According to r2SCAN, Nb6LuTlCl18 (space group R3, No. 146) has a unit cell volume (hexagonal axes, Z = 3) of 1925 Å³.

At the PBEsol level, TaVMg2N4 (space group P2/m, No. 10) shows a cell volume of 78.19 Å³, a number of atoms in the cell of 8 and a volume per atom of 9.774 Å³.

According to r²SCAN+rVV10, AuK5Se2 (space group I4/mcm, No. 140) has a unit cell volume of 969.3 Å³, a number of formula units Z of 4 and a volume per atom of 30.29 Å³.

At the rVV10 level, CH7P7O4 (space group Pc) shows a unit cell volume of 558.4 Å³ and a number of atoms in the cell of 38.

At the rev-vdW-DF2 level, Sn2Hf2S5Se3 (space group P3m1, No. 156) shows a conventional cell volume of 285.1 Å³, a number of formula units Z of 1 and a volume per atom of 23.76 Å³.

At the r²SCAN+U level, MoI2Cl (space group Cmcm, No. 63) shows a volume of the unit cell of 597.4 Å³, a number of formula units Z of 4 and a volume per atom of 37.34 Å³.

According to HISS, CuBi2ReO6 (space group C2/m) has a cell volume (20 atoms) of 269.6 Å³.

According to BEEF-vdW, diaspore (aluminum oxyhydroxide) has a conventional cell volume (Z = 4) of 123.2 Å³.

At the BLYP level, SnPb2MgSeS3 (space group Pm, No. 6) (remark: doubtful: this method may have relaxed the cell to another structure than the given one) shows a conventional cell volume (Z = 1) of 221.0 Å³.

According to SevenNet-0 (machine-learned potential), IrGe (space group P213, No. 198) has a volume of the unit cell of 119.5 Å³, a number of atoms in the cell of 8 and a volume per atom of 14.93 Å³.

At the HSE06 level, Li6NICl2 (space group C2/m, No. 12) shows a cell volume V (Z = 2) of 371.8 Å³.

According to HSE06, Pd4CuGaP (space group P4/mmm) has a unit cell volume (Z = 1) of 100.7 Å³.

According to rev-vdW-DF2, ZnPb2CdO4 (space group Imm2, No. 44) has a unit-cell volume of 296.9 Å³, a number of formula units Z of 2 and a volume per atom of 18.55 Å³.

At the SevenNet-0+D3(BJ) (machine-learned potential) level, Cs2Ca2H2Cl3F (space group Fmmm) shows a unit-cell volume (40 atoms) of 996.1 Å³.

According to HSE06+D3(BJ), Zr2SSe2Te (space group P3m1) has a volume of the unit cell of 147.3 Å³ and a number of formula units Z of 1.

At the r2SCAN level, CoBaTe3 (space group P4mm, No. 99) shows a volume of the conventional unit cell (5 atoms) of 166.6 Å³.

At the PBEsol level, AlZnPd4Zr2 (space group P-3m1, No. 164) shows a unit cell volume of 133.4 Å³ and a number of atoms in the cell of 8.

At the PET-OMat-S (machine-learned potential) level, Sc4Ge2N (space group I4/mmm, No. 139) shows a unit cell volume of 259.6 Å³, a number of formula units Z of 2 and a volume per atom of 18.55 Å³.

According to LDA, TiRuNiAl (space group F-43m) has a cell volume V (16 atoms) of 204.6 Å³ and a volume per atom of 12.79 Å³.

According to TPSS, Ru3Ta4 (space group P6/mmm, No. 191) has a cell volume V (Z = 1) of 114.0 Å³.

At the r2SCAN level, CoTa3 (space group P4/mmm, No. 123) shows a unit cell volume (4 atoms) of 65.28 Å³.

At the r2SCAN level, ZnSb2O6 (space group P-31m) shows a unit cell volume (Z = 1) of 104.7 Å³.

According to PET-OMat-S (machine-learned potential), sodium carbide (NaC) (space group I41/acd, No. 142) has a unit-cell volume of 582.2 Å³ and a number of formula units Z of 16.

At the r2SCAN level, SnLa2N2S2 (space group P-6m2, No. 187) shows a unit cell volume (7 atoms) of 143.7 Å³.